triclinic SrWF6 (No. 2) by r²SCAN+U => S_vib(50 K) 26.4 J/(mol K), S_vib(100 K) 75.2 J/(mol K), S_vib(200 K) 160.0 J/(mol K), S_vib(298 K) 223.2 J/(mol K), S_vib(600 K) 350.4 J/(mol K), S_vib(1000 K) 449.6 J/(mol K)
L11 PtPd by PBEsol+DMFT => electronic specific-heat coefficient γ 8.302 mJ/(mol K²)